Calculated properties

r²SCAN+rVV10 predicts that Bi$_2$AlIn in I$\bar{4}$2d has a mass per unit volume of 6.69 g/cm3, a signed distance to the hull of all other phases (positive above) of 13 meV per atom, an atomization energy per atom of 2.87 eV per atom and a density of states at the Fermi level of 0.00 per eV per atom.
r2SCAN gives BiCa in P6$_3$/mmc (+1.6% equibiaxial strain in (0001), other strain components zero) (remark: doubtful) an elastic strain energy of 4.816 meV per atom.
r2SCAN gives Ti$_2$Zn$_2$CaO$_7$ in Imm2 a number of 3d electrons per zinc atom in filled states of 9.9, a mean energy of the filled zinc 3d states measured from the valence band edge of -4.71 eV, a number of 3d electrons per titanium atom in filled states of 2.0, a mean energy of the filled titanium 3d states measured from the valence band edge of -3.36 eV, a number of 2p electrons per oxygen atom in filled states of 5.1 and a mean energy of the filled oxygen 2p states measured from the valence band edge of -2.63 eV.
r2SCAN gives Li$_7$N$_2$I in R3m an energy above the convex hull of 1 meV per atom, an atomization energy per atom of 2.84 eV per atom, a mass per unit volume of 2.46 g/cm3 and a formation energy with SOC of -0.649 eV per atom.
r2SCAN predicts that Mg3Ag2Al4 in C2/m has a number of 4d electrons per silver atom in filled states of 9.8, an E$_F$-referenced center of mass of the occupied Ag 4d partial DOS of -5.69 eV, a number of 3p electrons per aluminum atom in filled states of 2.6 and an E$_F$-referenced center of mass of the occupied Al 3p partial DOS of -3.31 eV.
r2SCAN gives Zn$_2$RuZr in Pmmn an average interband contribution to Im(ε) in the 800–2500 nm range of 26.
mTASK gives Zn2Si2P3Sb in C2 a computed bandgap of 1.76 eV.
r2SCAN gives NbV3Ru4 in P4/mmm a bulk modulus of 252 GPa.